{"formula": "CoGeTb", "sg": "No. 62", "xc": "r2SCAN meta-GGA", "cell volume (12 atoms) [Å³]": 213.7, "volume per atom [Å³]": 17.81}
{"formula": "AsGa₃InNP₂", "sg": "No. 25", "xc": "DFT (PBEsol)", "unit cell volume (Z = 1) [Å³]": 154.8}
{"formula": "AsBiMg₂Sr", "sg": "No. 156", "xc": "r2SCAN meta-GGA", "volume of the unit cell [Å³]": 142.0, "number of atoms in the cell": 5}
{"formula": "WNi9Pt2", "sg": "Immm", "xc": "r2SCAN meta-GGA", "volume of the unit cell (24 atoms) [Å³]": 284.2}
{"formula": "Li4AgCl5", "sg": "R3m", "xc": "DFT (PBEsol)", "volume of the unit cell (hexagonal axes) [Å³]": 634.7, "number of formula units Z": 3}
{"formula": "KTbCl4", "sg": "P4/nbm", "xc": "r²SCAN+rVV10", "unit cell volume (Z = 2) [Å³]": 307.0}
{"formula": "Au₄Ca₅Ga", "sg": "No. 123", "xc": "DFT (PBEsol)", "unit cell volume [Å³]": 229.4, "number of atoms in the cell": 10}
{"formula": "CSi₃", "sg": "No. 42", "xc": "Tersoff (force field)", "cell volume V [Å³]": 248.8, "number of formula units Z": 4, "volume per atom [Å³]": 15.55}
{"formula": "NaBiHf2O6", "sg": "R3", "xc": "HSE03+SOC", "volume of the unit cell (hexagonal axes) [Å³]": 405.7, "number of formula units Z": 3}
{"formula": "Pt₂S₃Tl", "sg": "No. 164", "xc": "r²SCAN+rVV10", "conventional cell volume (Z = 2) [Å³]": 255.4}
{"formula": "AlPt₂Sc₃", "sg": "No. 71", "xc": "DFT (PBEsol)", "conventional cell volume [Å³]": 222.0, "number of formula units Z": 2}
{"formula": "Au₂LiO₄Pd", "sg": "No. 12", "xc": "r2SCAN meta-GGA", "unit cell volume [Å³]": 188.8, "number of atoms in the cell": 16}
{"formula": "Co₄NiPt", "sg": "No. 5", "xc": "r2SCAN meta-GGA", "volume of the unit cell [Å³]": 139.3, "number of formula units Z": 2}
{"formula": "3R-MoSe₂", "sg": "No. 160", "xc": "DFT-LDA", "volume of the unit cell (hexagonal axes, Z = 3) [Å³]": 176.9}
{"formula": "Cs₂Ge₂S₄SeTe", "sg": "No. 1", "xc": "DFT (PBEsol)", "cell volume [Å³]": 328.1, "number of formula units Z": 1}
{"formula": "B₄ScW₂", "sg": "No. 71", "xc": "BEEF-vdW", "cell volume (Z = 2) [Å³]": 141.1, "volume per atom [Å³]": 10.08}